Computed values

When MnGe₄Te₅ (I4, No. 79) is calculated with HSE (remark: not the ground state), the total magnetic moment is 5.0 μB/formula unit. When K₃BH₄ (P3m1, No. 156) is calculated with r2SCAN+rVV10, the total spin moment per formula unit is 0.00 μB. We ran r²SCAN on ScReB4 (Cmmm) and found that its net moment is 0.00 μB/formula unit. We ran r²SCAN on PbBiCu4FeS6 (Pmc21) and found that its magnetic moment is 0.00 μB per formula unit. We ran LAK on Hf₃NbFe₈ (P3m1, No. 156) and found that its net magnetic moment is 15.52 μB/formula unit. When FeCoNi3 (Cm) is calculated with LDA, the total spin moment is 6.03 μB/formula unit. When Y3IrO7 (C2221) is calculated with GGA-PBEsol (remark: not the ground state), the magnetic moment is 1.92 μB/formula unit. When alpha-Ni₂P₂O₇ is calculated with r2SCAN+U, the total magnetic moment is 1.00 μB per formula unit. We ran r2SCAN+rVV10 on Ga5P3Se3 (Pc) and found that its magnetic moment is 0.00 μB/formula unit. When Li₃Ac₃P₄ (R3̄m, No. 166) is calculated with r2SCAN+rVV10, the total magnetic moment per formula unit is 0.00 μB. When RuFe₃Cd₄ (P4/mmm, No. 123) is calculated with GGA-PBEsol (remark: another spin order may be lower), the total magnetic moment is 8.09 μB/formula unit. We ran revPBE on CaMg₄Mn (P6̄m2, No. 187) (remark: another spin order may be lower) and found that its magnetic moment is 4.09 μB per formula unit.